Computed values

- Pr4Ga2O9 [P21/c], Ga on Pr's site, site 4e at 0.17 0.62 0.57, in the growth that favours it most: r²SCAN with HSE06 band edges ΔH_f (E_F = E_VBM + E_g/2) 1.97 eV
- BiGeF7 [P21]: r2SCAN meta-GGA ⟨q_Bader⟩(Bi) 2.38 e, ⟨q_Bader⟩(Ge) 2.83 e, ⟨q_Bader⟩(F) -0.74 e
- Y5AgSe8 [F-43m]: r²SCAN+rVV10 C11 68.7 GPa, C12 52.0 GPa, C44 19.6 GPa
- LaCuO3 [Cmme]: r²SCAN+U crystallographic density D_x 5.95 g/cm^3, ΔE vs. competing phases 45 meV atom⁻¹
- LaPdSn [P-62m]: HSE06 hybrid DFT (remark: without LO-TO splitting) highest optical phonon frequency at Γ 170 1/cm
- YPd3S4 [Pm-3n]: r2SCAN meta-GGA Drude plasma frequency 2.39 eV, rms electron group velocity at E_F 2.91 ×10⁵ m/s, resistivity–mean free path product (ρλ) 28.8 ×10⁻¹⁶ Ω m²
- Sb2(HPO3)3 [P-1]: r2SCAN meta-GGA conduction-band effective mass 2.60 m₀
- Sr2Bi2O7 [Imma]: r²SCAN with spin–orbit coupling (remark: The undoped crystal's own electrons and holes change the coefficient by 10 μV/K or more up to 10¹⁸ per cm³ at 600 K and up to 10¹⁹ at 900 K, and the second set's often at heavier doping and lower temperature too. Those values, of which some even have their sign reversed, hang on the gap, and on giving electrons and holes the same relaxation time. r2SCAN usually makes a gap too narrow. HSE06 gives these bands a gap of 1.71 eV) S_a (undoped, 600 K) -685 μV K⁻¹, S_a (undoped, 900 K) -469 μV K⁻¹, undoped b-axis Seebeck coefficient at 600 K -579 μV K⁻¹, undoped b-axis Seebeck coefficient at 900 K -412 μV K⁻¹, Seebeck coefficient along c at zero doping and T = 600 K -436 μV K⁻¹, Seebeck coefficient along c at zero doping and T = 900 K -317 μV K⁻¹
- HfZr2Ni9 [P4/mmm]: r2SCAN meta-GGA N_5d(E_F) of Hf in states/(eV·Hf atom) 0.18, N_4d(E_F) of Zr in states/(eV·Zr atom) 0.25, N_3d(E_F) of Ni in states/(eV·Ni atom) 0.13
- Ti3Sn [Pm-3m]: DFT-LDA elastic constant C44 93.95 GPa, ν (Hill average) 0.399
- Rb3BaZn2F9 [P-3m1]: r2SCAN meta-GGA E_hull 60 meV atom⁻¹, E_coh per atom 4.06 eV/atom, crystallographic density D_x 4.50 g/cm^3
- Y2Mn3FeGe4 [P-4m2]: r2SCAN meta-GGA mean Bader basin volume V_Bader of Y 15.9 Å³, mean Bader basin volume V_Bader of Mn 13.9 Å³, mean Bader basin volume V_Bader of Fe 14.4 Å³, mean Bader basin volume V_Bader of Ge 22.1 Å³
- cubic Laves phase PuRu2: r2SCAN meta-GGA ⟨q_Bader⟩(Pu) 1.18 e, ⟨q_Bader⟩(Ru) -0.59 e
- CsCl-type RhBe: r2SCAN meta-GGA optical absorption per unit volume of a small spherical particle in water between 400 and 700 nm 27 μm²/μm³, optical absorption per unit volume of a small spherical particle in water between 700 and 1350 nm 1.8 μm²/μm³
- RbNa2BO3 [Pmmn], Na self-interstitial, at the defect's most favorable μ limit: r²SCAN with HSE06 band edges defect formation energy at the valence band maximum (q = +1) -1.29 eV, defect formation energy at the valence band maximum (q = 0) 3.41 eV
- cubic perovskite RbHgF3 [Pm-3m], holes: HSE06 with spin–orbit coupling S (600 K, doping 1e+18 cm⁻³) 732 μV K⁻¹, S (600 K, doping 1e+19 cm⁻³) 533 μV K⁻¹, S (600 K, doping 1e+20 cm⁻³) 335 μV K⁻¹, S (600 K, doping 1e+21 cm⁻³) 138 μV K⁻¹